Within PBEsol, monoclinic Pb3Sn2S5 in C2/m, no. 12 is found to have a unit cell volume of 497.4 Å³ and a number of formula units Z of 2.
Sr3Cd2P4 in C2/m was studied in SOGGA, where its unit-cell volume (18 atoms) equals 426.3 Å³.